Calculated properties

Within PET-OMAD-S (machine-learned potential), Pd$_{5}$Ga (Pmmn) is found to have a lowest optical phonon at the zone centre (negative if imaginary) of 29.93 cm⁻¹.
VGaF6 (R-3) (+2.25% biaxial strain in the (0001) plane) was studied in HSE, where its lowest optical phonon at the zone centre (negative if imaginary) equals 77.13 cm⁻¹.
Be2HgZnTe4 (Pmm2) was studied in GGA-PBEsol, where its lowest optical phonon at the zone centre (negative if imaginary) equals 33.33 cm⁻¹, its mean electronic relative permittivity equals 9.444 and its long-wavelength refractive index (mean over directions) equals 3.073.
Within r²SCAN, Rb2AgInF6 (Fm-3m) is found to have a lowest optical phonon at the zone centre (negative if imaginary) of -61.55 cm⁻¹.
C2H2O4 (P21/c) was studied in PBEsol+D3, where its lowest optical phonon at the zone centre (negative if imaginary) equals 88.81 cm⁻¹.
NaLi$_{3}$ZrSe$_{4}$ (P$\bar{4}$3m) was studied in GGA-PBEsol, where its lowest optical phonon at the zone centre (negative if imaginary) equals 59.76 cm⁻¹, its mean electronic relative permittivity equals 3.895, its long-wavelength refractive index (mean over directions) equals 1.974 and its birefringence (extraordinary less ordinary index) equals 0.000.
Hf2RuPdAs2 (I-42d) was studied in PET-MAD-S 1.6 (machine-learned potential), where its lowest optical phonon at the zone centre (negative if imaginary) equals 89.73 cm⁻¹.
TiTaNi (Fmmm) was studied in SevenNet-l3i5 (machine-learned potential), where its lowest optical phonon at the zone centre (negative if imaginary) equals 82.84 cm⁻¹.
RuAgZnSn (F$\bar{4}$3m) was studied in HSE (remark: doubtful: differences from other cells or methods may come from unequal k-meshes, smearings or other settings), where its lowest optical phonon at the zone centre (negative if imaginary) equals 104.0 cm⁻¹.
Within rVV10, β-SeO$_{2}$ (+1.6% equibiaxial strain in (001)) is found to have a lowest optical phonon at the zone centre (negative if imaginary) of 19.79 cm⁻¹.
CuAu-ordered CuInS$_{2}$ (-0.5% equibiaxial strain in (001)) was studied in HSE, where its lowest optical phonon at the zone centre (negative if imaginary) equals 68.42 cm⁻¹.
Within PET-OMAD-S (machine-learned potential), RuPt$_{2}$Li (P4/mmm) is found to have a lowest optical phonon at the zone centre (negative if imaginary) of 89.88 cm⁻¹.
Within EAM (force field), A15 Ta3Au (Pm-3n) (+0.5% uniaxial strain along [001]) is found to have a lowest optical phonon at the zone centre (negative if imaginary) of 64.43 cm⁻¹.
beta-cristobalite SiO$_{2}$ (I$\bar{4}$2d) (+1.5% equibiaxial strain in (110)) was studied in r²SCAN, where its lowest optical phonon at the zone centre (negative if imaginary) equals 128.4 cm⁻¹.
Within HSE12, CdGaAlSSe$_{3}$ (P1) (+2% equibiaxial strain in (001)) is found to have a lowest optical phonon at the zone centre (negative if imaginary) of 67.04 cm⁻¹.
Within SevenNet-l3i5 (machine-learned potential), Cd$_{2}$OS (Cm) is found to have a lowest optical phonon at the zone centre (negative if imaginary) of 42.32 cm⁻¹.